Within GGA-PBEsol, hexagonal Nb4VC2N3 in P-6m2 is found to have a C33 of 795.6 GPa, a C44 of 143.1 GPa, a ν_VRH of 0.262, an aggregate compressional wave velocity VP of 8.472 km s⁻¹, a transverse wave speed cT in a polycrystalline solid of 4.814 km s⁻¹ and a Debye temperature (elastic) of 728.3 K.

tetragonal CaMgPF in P4/nmm was studied in rev-vdW-DF2, where its C33 equals 87.19 GPa, its C44 equals 21.91 GPa, its ν_VRH equals 0.279, its aggregate compressional wave velocity VP equals 6.105 km s⁻¹, its transverse wave speed cT in a polycrystalline solid equals 3.382 km s⁻¹ and its Debye temperature (elastic) equals 429.5 K.

Within HSE, tetragonal Ru5Au in P4/mmm (at the lattice parameters of Pt5Au) is found to have a C33 of 181.6 GPa, a C44 of 59.07 GPa, a ν_VRH of 0.247, an aggregate compressional wave velocity VP of 4.352 km s⁻¹, a transverse wave speed cT in a polycrystalline solid of 2.522 km s⁻¹ and a Debye temperature (elastic) of 333.9 K.

Within HSE, tetragonal Y2AgO2 in I4/mmm is found to have a C33 of 121.5 GPa, a C44 of 20.31 GPa, a ν_VRH of 0.294, an aggregate compressional wave velocity VP of 4.750 km s⁻¹, a transverse wave speed cT in a polycrystalline solid of 2.567 km s⁻¹ and a Debye temperature (elastic) of 323.5 K.

Within GGA-PBE, monoclinic CePO4 in P21/c is found to have a C33 of 145 GPa, a C44 of 45.8 GPa and a C66 of 42.7 GPa.

tetragonal ScHfAs in P4/nmm was studied in GGA-PBEsol, where its C33 equals 223.6 GPa, its C44 equals 59.78 GPa, its ν_VRH equals 0.289, its aggregate compressional wave velocity VP equals 4.614 km s⁻¹, its transverse wave speed cT in a polycrystalline solid equals 2.512 km s⁻¹ and its Debye temperature (elastic) equals 310.8 K.

Within PBE+D3, rock-salt RbF is found to have a C33 of 57.7 GPa, a C44 of 9.9 GPa and a C66 of 9.9 GPa. In the lab, RbF (Fm-3m) shows a C44 of 9.3 GPa (NaCl type, single crystal, 298 K).

Ta4AlC3 MAX phase was studied in GGA-PBE, where its C33 equals 415 GPa, its C44 equals 140 GPa and its C66 equals 162 GPa.

Within GGA-PBEsol, hexagonal ScNb2B6 in P6/mmm is found to have a C33 of 449.7 GPa, a C44 of 260.0 GPa, a ν_VRH of 0.160, an aggregate compressional wave velocity VP of 9.960 km s⁻¹, a transverse wave speed cT in a polycrystalline solid of 6.334 km s⁻¹ and a Debye temperature (elastic) of 989.8 K.

Within GGA-PBEsol, Ni4Ga3Ge in P4/mmm is found to have a C33 of 201.0 GPa, a C44 of 57.94 GPa, a ν_VRH of 0.386, an aggregate compressional wave velocity VP of 5.030 km s⁻¹, a transverse wave speed cT in a polycrystalline solid of 2.171 km s⁻¹ and a Debye temperature (elastic) of 318.8 K.

RbAuF6 in R-3m was studied in CAM-B3LYP, where its C33 equals 30.74 GPa, its C44 equals 4.27 GPa, its ν_VRH equals 0.312, its aggregate compressional wave velocity VP equals 2.282 km s⁻¹, its transverse wave speed cT in a polycrystalline solid equals 1.194 km s⁻¹ and its Debye temperature (elastic) equals 154.9 K.